DFT results

B1 scandium arsenide by DFT (PBEsol) -> shear modulus 57 GPa, elastic modulus 143 GPa
Sc4HfZr3N8 (R-3m) by r2SCAN meta-GGA -> shear modulus 176 GPa, elastic modulus 425 GPa, Poisson's ratio 0.20, ρ 6.63 g/cm³, bulk modulus 238 GPa, A_U 0.02
hexagonal YZrRe3Os (P6_3mc, hexagonal) by r2SCAN meta-GGA -> shear modulus 67 GPa, elastic modulus 183 GPa
rhombohedral SnAs3 (R-3m, rhombohedral) by r2SCAN meta-GGA -> shear modulus 24.6 GPa, elastic modulus 62.2 GPa, Poisson's ratio 0.26, ρ 5.84 g/cm³, bulk modulus 39.7 GPa, A_U 1.6
triclinic Ca2Nb2O7 (calcium pyroniobate) (P-1, triclinic) by r2SCAN meta-GGA -> shear modulus 33.9 GPa, elastic modulus 89.7 GPa, Poisson's ratio 0.32, ρ 3.86 g/cm³, bulk modulus 83.5 GPa, A_U 1.1 [experiment: Ca2Nb2O7 (phase not stated): density 4.39 g/cm³]
monoclinic Mo2Ni3Pt4 (C2/m, monoclinic) by r2SCAN meta-GGA -> shear modulus 112 GPa, elastic modulus 296 GPa, Poisson's ratio 0.32, ρ 15.5 g/cm³, bulk modulus 271 GPa, A_U 0.82
tetragonal ScTiPd6 (P4/mmm, tetragonal) by r2SCAN meta-GGA -> shear modulus 77.6 GPa, elastic modulus 203 GPa, Poisson's ratio 0.31, ρ 9.98 g/cm³, bulk modulus 177 GPa, A_U 0.70
C40 vanadium digermanide by r2SCAN meta-GGA -> shear modulus 114 GPa, elastic modulus 271 GPa
orthorhombic MgIrPdZn (Pmmm, orthorhombic) by r2SCAN meta-GGA -> shear modulus 74.4 GPa, elastic modulus 194 GPa, Poisson's ratio 0.30, ρ 11.3 g/cm³, bulk modulus 163 GPa, A_U 0.59
tetragonal ScMnPd6 (P4/mmm, tetragonal) by r2SCAN meta-GGA -> shear modulus 53.9 GPa, elastic modulus 145 GPa, Poisson's ratio 0.35, ρ 10 g/cm³, bulk modulus 159 GPa, A_U 1.8
orthorhombic Ta3NiB3 (Cmcm, orthorhombic) by r2SCAN meta-GGA -> shear modulus 209 GPa, elastic modulus 506 GPa, Poisson's ratio 0.21, ρ 13.6 g/cm³, bulk modulus 293 GPa, A_U 0.07
hexagonal BaNi3Zn2 (P6/mmm, hexagonal) by r2SCAN meta-GGA -> shear modulus 44.9 GPa, elastic modulus 116 GPa, Poisson's ratio 0.30, ρ 7.59 g/cm³, bulk modulus 94.1 GPa, A_U 0.06